{"formula": "Cs₄PtH₆", "sg": "Im3̄m", "xc": "r2SCAN+rVV10", "electric field gradient asymmetry η at the hydrogen nucleus": 0.00, "unsigned quadrupole coupling constant (QCC) of H [MHz]": 0.083, "position of the highest-frequency peak in the hydrogen NQR spectrum [MHz]": 0.062}
{"formula": "Rb₂CuAmCl₆", "sg": "C2/m", "xc": "r2SCAN+rVV10", "principal EFG component Vzz at the Rb site [×10²¹ V/m²]": -0.82, "electric field gradient asymmetry η at the rubidium nucleus": 0.83, "unsigned quadrupole coupling constant (QCC) of Rb [MHz]": 2.64, "position of the highest-frequency peak in the rubidium NQR spectrum [MHz]": 1.46, "principal EFG component Vzz at the Cu site [×10²¹ V/m²]": -3.88, "electric field gradient asymmetry η at the copper nucleus": 0.13}
{"formula": "NaCuFeTeSe", "sg": "P3m1", "xc": "SOGGA", "net magnetic moment μ [Bohr magnetons per atom]": 0.7}
{"formula": "Mg2Ni5AlB2", "sg": "P4/mbm", "xc": "r2SCAN", "ρλ product along the least favorable axis [×10⁻¹⁶ Ω m²]": 19.0, "current spin polarization [%]": 2}
{"formula": "ilmenite-type ZnGeO₃", "sg": "R3̄", "xc": "HSE06 with spin-orbit coupling", "Eg,dir − Eg (HSE06+SOC) [eV]": 0.18, "HSE06 energy gap without minus with spin-orbit interaction [eV]": 0.00}
{"formula": "AgZnGaTe3", "sg": "C2221", "xc": "HSE06", "calculated electronic band gap [eV]": 1.5}
{"formula": "BeZnS₂", "sg": "Pmn2₁", "xc": "r2SCAN", "isotropic shear modulus μ (Hill approximation) [GPa]": 49.58, "Young's modulus (Voigt–Reuss–Hill average) [GPa]": 125.3, "νH": 0.264, "vL (polycrystal) [km s⁻¹]": 6.723, "S-wave velocity of the polycrystalline material [km s⁻¹]": 3.809, "θD from the mean sound velocity [K]": 492.1}
{"formula": "Y₃VO₆", "sg": "R3̄", "xc": "r2SCAN+U", "mass per unit volume [g/cc]": 5.05, "formation energy with respect to competing phases [meV atom⁻¹]": 22}
{"formula": "ZrSi₂S₆", "sg": "C2/c", "xc": "r2SCAN+rVV10", "mass per unit volume [g/cc]": 2.89, "formation energy with respect to competing phases [meV atom⁻¹]": 102, "cohesive energy [eV/atom]": 4.78}
{"formula": "Li₉NO₃", "sg": "Pm3̄m", "xc": "MACE-MPA-0+D3(BJ) (machine-learned potential)", "remark": "without LO-TO splitting", "ω_max(Γ) [cm⁻¹]": 812}
{"formula": "V5ZnAl4", "sg": "P4/mmm", "xc": "r2SCAN", "unscreened plasma frequency [eV]": 2.69, "RMS Fermi velocity [×10⁵ m/s]": 2.28, "figure of merit ρ0λ [×10⁻¹⁶ Ω m²]": 19.4, "smallest principal plasma frequency [eV]": 2.66, "highest plasma frequency ωp in any direction [eV]": 2.76, "figure of merit ρλ along the optimal transport axis [×10⁻¹⁶ Ω m²]": 19.2}
{"formula": "InHf₃N₅", "sg": "P6₃/mmc", "xc": "r2SCAN", "mass per unit volume [g/cc]": 7.50, "formation energy with respect to competing phases [meV atom⁻¹]": 260, "cohesive energy [eV/atom]": 6.27}
{"formula": "Pb (110) on La₂Zr₂O₇ (110)", "xc": "r2SCAN+rVV10", "remark": "this method failed a lab check: work of separation", "work of interfacial separation [J m⁻²]": 0.413}
{"formula": "triclinic KGdMo₂O₈", "xc": "r2SCAN", "mean Gd spin moment together with the spin it induces in its surroundings [μB]": 7}
{"formula": "InGaZnO₄", "sg": "P2/m", "case": "complex of a Ga-on-Zn antisite defect and a W-for-In substitution, modeled as an ordered alloy", "xc": "HSE06", "spin magnetic moment in the +3 charge state [μB]": 1, "spin magnetic moment in the +2 charge state [μB]": 2}
{"formula": "C₄H₁₀DyN₃O₁₂", "sg": "P1̄", "xc": "r2SCAN+rVV10", "electron effective mass [mₑ]": 43.00}